DFT results

At the r²SCAN level, AuNb4 (space group R-3m) shows a bulk elastic modulus of 181 GPa.